- Cu2TaAl (space group P3m1): DFT (r2SCAN) magnetic moment per formula unit 0.26 μB
- zinc orthosilicate-II: hybrid DFT (HSE06) magnetic moment per formula unit 0.00 μB
- monoclinic EuSrSb2As2 (space group Pm): hybrid DFT (HSE06) (remark: another spin order may be lower) magnetic moment per formula unit 6.77 μB
- PdBrCl (space group C2/m): r2SCAN+rVV10 magnetic moment per formula unit 0.00 μB
- orthorhombic TiTaO4 (space group Cmmm): DFT-LDA magnetic moment per formula unit 0.00 μB
- cubic CoNi (space group Fd-3m): revTPSS magnetic moment per formula unit 2.3 μB
- trigonal Al2B (space group P-3m1): DFT-LDA magnetic moment per formula unit 0.00 μB
- monoclinic Na2CaUCl8 (space group P2/m): r2SCAN+U magnetic moment per formula unit 2.00 μB
- tetragonal La2CdBi4 (space group P-4m2): r2SCAN+rVV10 magnetic moment per formula unit 0.00 μB
- rhombohedral Tl2Nb3Se6 (space group R32): DFT (r2SCAN) magnetic moment per formula unit 0.00 μB
- BaPuTiO6 (space group P-31c): r2SCAN+U magnetic moment per formula unit 2.00 μB
- rhombohedral CdSbO3 (space group R3): r2SCAN+D4 magnetic moment per formula unit 0.00 μB
- monoclinic TlCu2O4 (space group C2/c): DFT (r2SCAN) magnetic moment per formula unit 0.00 μB
- monoclinic CoAgAs (space group Pm): r2SCAN+rVV10 magnetic moment per formula unit 0.27 μB
- BaNi2B2O6 (space group I4/mcm): PBE+U magnetic moment per formula unit 0.00 μB
- tetragonal BeFeF4 (space group I4_1/amd): DFT (r2SCAN) magnetic moment per formula unit 0.00 μB
- tetragonal Sr3ZnFe2O6 (space group P4/mmm): DFT (PBE) (remark: another spin order may be lower) magnetic moment per formula unit 6.46 μB
- Ca2MnVO6 (space group P21/c): r2SCAN+U magnetic moment per formula unit 4.0 μB
- orthorhombic FeCuNi3 (space group Imm2): hybrid DFT (HSE06) (remark: another spin order may be lower) magnetic moment per formula unit 5.41 μB
- Fe5Mn3 (space group I4/mmm): SCAN+rVV10 (remark: doubtful; another spin order may be lower) magnetic moment per formula unit 15.31 μB
- orthorhombic CuAuTe2 (space group Pmm2): DFT (r2SCAN) magnetic moment per formula unit 0.00 μB
- monoclinic MgSnAsP (space group Cc): DFT (r2SCAN) magnetic moment per formula unit 0.00 μB
- K4BaAs2 (space group P-4m2): DFT (PBE) magnetic moment per formula unit 0.00 μB
- tetragonal SrMg2Rh2 (space group I4/mmm): DFT (r2SCAN) magnetic moment per formula unit 0.00 μB
- PbSn2S5 (space group Cmcm): r2SCAN+rVV10 magnetic moment per formula unit 0.00 μB
- tetragonal Y2Mn3FeGe4 (space group P-4m2): DFT (r2SCAN) magnetic moment per formula unit 5.67 μB
- BaVBr6 (space group R-3): DFT-LDA (remark: another spin order may be lower) magnetic moment per formula unit 1.00 μB
- tetragonal Bi6O4S5 (space group I4/mmm): r2SCAN+rVV10 magnetic moment per formula unit 0.00 μB
- VCo6Ge (space group P4/mmm): DFT-LDA (remark: another spin order may be lower) magnetic moment per formula unit 3.64 μB
- cubic Ta2MoIr (space group Fm-3m): DFT (r2SCAN) magnetic moment per formula unit 0.00 μB
- B7O2N5F2 (space group P21): r2SCAN+rVV10 magnetic moment per formula unit 0.00 μB
- tetragonal K3(O2)I (space group P4/mmm): HSEsol magnetic moment per formula unit 0.00 μB